DFT results

Calculations on Nb3Os (Fm-3m) with r²SCAN yield a net magnetic moment of 0.00 μB per formula unit.
With rev-vdW-DF2+SOC, we obtain for MnAs₂Se₂ (#164) (remark: another spin order may be lower) a net magnetic moment of 2.17 μB per formula unit.
With GGA-PBEsol, we obtain for CeCo2Ge2 (I4/mmm) (remark: doubtful) a net magnetic moment of 0.44 μB per formula unit.
With r²SCAN, we obtain for Li₅Zn₂Ni₃In₅O₁₅ (#63) a net magnetic moment of 0.00 μB per formula unit.
With r²SCAN, we obtain for Fe₃Te (#164) (remark: the magnetic order is undecided) a net magnetic moment of 0.00 μB per formula unit.
Calculations on CsCdCo₂Br₈ (#148) with r2SCAN+U+rVV10 yield a net magnetic moment of 0.00 μB per formula unit.
With r2SCAN+rVV10, we obtain for CaCuBi (#194) a net magnetic moment of 0.00 μB per formula unit.
Calculations on Mn₃Fe₃O₈ (#166) with r²SCAN (remark: not the ground state) yield a net magnetic moment of 27.12 μB per formula unit.
With HSE06, we obtain for Hg₂Ge₂O₅ (#5) a net magnetic moment of 0.00 μB per formula unit.
Calculations on W2MnB6 (Cmcm) with GGA-PBE yield a net magnetic moment of 0.55 μB per formula unit.
With r²SCAN, we obtain for FePdPtAu (#99) a net magnetic moment of 4.0 μB per formula unit.
With r²SCAN, we obtain for LiCrTe₂ (#227) a net magnetic moment of 3.0 μB per formula unit.
Calculations on NaV₄O₁₀ (#33) with r2SCAN+U (remark: the magnetic order is undecided) yield a net magnetic moment of 1.00 μB per formula unit.
Calculations on Sm₂Fe₂O₃Se₂ (#139) with GGA-PBEsol (remark: another spin order may be lower) yield a net magnetic moment of 16.41 μB per formula unit.
Calculations on ThCu₂ (#191) with GGA-PBE yield a net magnetic moment of 0.00 μB per formula unit.
Calculations on CaEuFe₄Si₄ (#65) with AM05+U (remark: another spin order may be lower) yield a net magnetic moment of 8.78 μB per formula unit.
Calculations on YF₃ (yttrium(III) fluoride) (#63) with GGA-PBE yield a net magnetic moment of 0.00 μB per formula unit.
Calculations on TaW₂GeSi₅ (#5) with r²SCAN yield a net magnetic moment of 0.00 μB per formula unit.
Calculations on La₅C₂I₉ (#2) with r2SCAN+rVV10 yield a net magnetic moment of 0.00 μB per formula unit.
With r²SCAN, we obtain for LiLaAuGe₂ (#119) a net magnetic moment of 0.00 μB per formula unit.
With PBEsol+SOC, we obtain for Ir₄Pt₂Al₃Co₃ (#139) (remark: another spin order may be lower) a net magnetic moment of 4.34 μB per formula unit.
With r²SCAN, we obtain for stannite-type copper magnesium tin sulfide a net magnetic moment of 0.00 μB per formula unit.
Calculations on BPS₄ (boron thiophosphate) (#23) with r2SCAN+rVV10 yield a net magnetic moment of 0.00 μB per formula unit.
With r2SCAN+rVV10, we obtain for Tl₅Cu₃Br₉ (#8) a net magnetic moment of 0.00 μB per formula unit.